Calculated properties

r2SCAN+rVV10 gives In7Te (Fm-3m) a ΔEf of -0.02 eV/atom. rev-vdW-DF2 predicts that high-temperature tetragonal NbPO5 (+1.6% (100) biaxial strain, out-of-plane dimension fixed) has a calculated band gap of 3.32 eV. r2SCAN+rVV10 gives Cd1 In1 Sb1 Te1 (R3m) (calculated at 600 K) a lattice thermal conductivity along the a axis within a single 100 nm grain of 1.5 W/m-K, a lattice contribution to the thermal conductivity along b within one grain of size 100 nm of 1.5 W/m-K and a κL along c in a single 100 nm grain of 1.3 W/m-K. r2SCAN with HSE06 band edges predicts that a magnesium antisite on the niobium site in columbite-type MgNb2O6 (remark: further charges may be stable) has a (0/-) charge transition level above the VBM of 1.61 eV, a (0/-) charge transition level below the CBM of 3.59 eV, a (-/2-) charge transition level above the VBM of 1.63 eV, a (-/2-) charge transition level below the CBM of 3.57 eV, a (2-/3-) charge transition level above the VBM of 2.59 eV and a (2-/3-) charge transition level below the CBM of 2.61 eV. a dielectric-dependent hybrid + spin-orbit coupling predicts that the barium titanate–PbHf0.75Sn0.25O3 heterointerface, (001) orientation, at the in-plane lattice constant of BiScO3 (remark: this method failed a lab check: barrier for electrons) has a conduction band lineup (PbHf0.75Sn0.25O3 measured from BaTiO3) of 0.376 eV. r2SCAN+U+rVV10 gives Cl9 In1 Tl3 V2 (C2/m) a volume per atom of 27.9 Å³/atom. r2SCAN+rVV10 gives CdZnTe2(100) [zincblende (110)] with a magnesium germanium phosphide (110) overlayer a separation work of 0.655 J m⁻², a shortest interfacial contact distance of 2.48 Å and an interfacial dipole energy of 0.121 eV. DFT-r2SCAN predicts that La8CoNi2Ir (P2/m) has a mean net atomic charge of La from Bader analysis of 0.95 e, a mean net atomic charge of Co from Bader analysis of -1.79 e, a mean net atomic charge of Ni from Bader analysis of -1.78 e and a mean net atomic charge of Ir from Bader analysis of -2.29 e. r2SCAN+rVV10 predicts that lead selenide (100) with a strontium disulfide (001) overlayer has a separation work of 0.649 J m⁻², a shortest interfacial contact distance of 2.28 Å and an interfacial dipole energy of 2.36 eV. MACE-MPA-0 (machine-learned potential) gives Ag1 Au1 Hg2 S2 (P-1) a volume per atom of 26.3 Å³/atom. AM05 predicts that WRu3In2 (P4/mmm) has a volume per atom of 15.5 Å³/atom. r2SCAN+rVV10 with HSE06 band edges predicts that indium(001)/YNiSb(110) (remark: this method failed a lab check: a barrier's change between two metals on one substrate) has a Schottky barrier to the conduction band of 0.138 eV and a Schottky barrier to the valence band of 0.263 eV. HSE06+D3 gives Bi2STeCl2 (P3m1) (+1% uniaxial strain along [0001]) a calculated direct band gap of 1.693 eV. r2SCAN+U predicts that Mn2(SO4)3 (C2/c) has a magnetic moment on the manganese atom of 3.39 μB. WC gives Mg2 Si1 (Fm-3m) a min. optical phonon freq. at Γ (imag. as negative) of 259.5 cm⁻¹. DFT-r2SCAN gives In1 Li1 Mo2 O8 (C2/c) a clamped-ion dielectric permittivity ε(∞) of 4.61, a lattice contribution to the permittivity ε_latt of 11.4, a refractive index (RI) of 2.15, a birefringence Δn of 0.122, a below-bandgap Fresnel reflectance of 0.133 and an electronic polarizability of 17.9 Å³ per formula unit. DFT-r2SCAN gives Ga8 Ir3 Lu3 (Immm) an imaginary part of the interband dielectric function at 0.5 eV of 59, an imaginary part of the interband dielectric function at 0.75 eV of 33, an imaginary part of the interband dielectric function at 1 eV of 35, an imaginary part of the interband dielectric function at 1.25 eV of 27, an imaginary part of the interband dielectric function at 1.5 eV of 19 and an imaginary part of the interband dielectric function at 2 eV of 19. r2SCAN+rVV10 and r2SCAN gives Ca5Bi3F (I4/mcm) a frequency of the strongest IR mode of 124 cm⁻¹, an IIR of the strongest band of 1035 km/mol, a total infrared intensity of 3364 km/mol and a highest polar longitudinal optical phonon frequency of 314 cm⁻¹. r2SCAN+rVV10 with HSE06 band edges gives Rh(001) on LaAlO3(10−10) (rhombohedral perovskite structure) a Schottky barrier to the conduction band of 2.21 eV. DFT-r2SCAN predicts that the random-alloy phase of V0.222Cr0.778Si2 (P6_222) has a mean abs. μ_spin in Cr spheres of 0.20 μB and a mean abs. μ_spin in V spheres of 0.30 μB. DFT-r2SCAN predicts that Ni1 P1 Y1 (P-6m2) has a single-crystal elastic constant C11 of 257 GPa, a single-crystal elastic constant C12 of 107 GPa, a single-crystal elastic constant C13 of 78.3 GPa, a single-crystal elastic constant C33 of 179 GPa and a single-crystal elastic constant C44 of 71.6 GPa. DFT-HSE06 predicts that the (111) surface of Cd1 Cl4 Na2 (Pbam) (top layer Cl, then Cl and Na, from the bulk band edges) has a VBM depth below vacuum of 7.97 eV. HSE06+D3(BJ) gives I4 P1 Sb3 Zn4 (Cm) a calculated band gap of 1.07 eV. r2SCAN+rVV10 gives NiPdS4 (C2/c) a mean net atomic charge of Ni from Bader analysis of 0.59 e, a mean net atomic charge of Pd from Bader analysis of 0.38 e and a mean net atomic charge of S from Bader analysis of -0.24 e.